DFT results

When Ta5Cr3 [P4/mmm] is calculated with PBEsol+DMFT, the γ is 26.928 mJ/(mol K²).
We ran r²SCAN on CaAg3Al3 [P21/m] and found that its E_above_hull is 85 meV per atom, its cohesive energy (E_coh) is 3.25 eV atom⁻¹, its electronic DOS g(EF) is 0.31 per eV per atom, its bare Sommerfeld coefficient is 5.18 mJ/(mol K²) and its mass density is 5.59 g/cm^3.
When AgCuCdSiTe4 [I-4] is calculated with r2SCAN+rVV10, the constant-volume heat capacity at 50 K is 92.0 J/(mol K), the constant-volume heat capacity at 100 K is 146.4 J/(mol K), the constant-volume heat capacity at 200 K is 180.8 J/(mol K), the constant-volume heat capacity at 298 K is 190.4 J/(mol K), the constant-volume heat capacity at 600 K is 196.8 J/(mol K) and the constant-volume heat capacity at 1000 K is 198.4 J/(mol K).
We ran r²SCAN on CrFeCo2 [P4/mmm] and found that its E_above_hull is 203 meV per atom, its cohesive energy (E_coh) is 4.31 eV atom⁻¹, its electronic DOS g(EF) is 0.68 per eV per atom, its bare Sommerfeld coefficient is 6.40 mJ/(mol K²) and its mass density is 8.21 g/cm^3.
We ran r²SCAN on BaNi2In [Cmcm] and found that its E_above_hull is 107 meV per atom, its cohesive energy (E_coh) is 3.62 eV atom⁻¹, its electronic DOS g(EF) is 0.61 per eV per atom, its bare Sommerfeld coefficient is 5.72 mJ/(mol K²) and its mass density is 6.41 g/cm^3.
We ran r²SCAN on ScAuAl2 [P4/mmm] and found that its E_above_hull is 81 meV per atom, its cohesive energy (E_coh) is 4.25 eV atom⁻¹, its electronic DOS g(EF) is 0.34 per eV per atom, its bare Sommerfeld coefficient is 3.16 mJ/(mol K²), its mass density is 7.14 g/cm^3 and its formation energy per atom including spin-orbit coupling is -0.611 eV atom⁻¹.
We ran r²SCAN on Ba4Sr3In [P4/mmm] and found that its E_above_hull is 27 meV per atom, its cohesive energy (E_coh) is 2.15 eV atom⁻¹, its electronic DOS g(EF) is 0.52 per eV per atom, its bare Sommerfeld coefficient is 9.76 mJ/(mol K²) and its mass density is 3.42 g/cm^3.
We ran r²SCAN on Ti5Al2C2N [R-3m] and found that its E_above_hull is 7 meV per atom, its cohesive energy (E_coh) is 6.10 eV atom⁻¹, its electronic DOS g(EF) is 0.41 per eV per atom, its bare Sommerfeld coefficient is 9.6 mJ/(mol K²) and its mass density is 4.28 g/cm^3.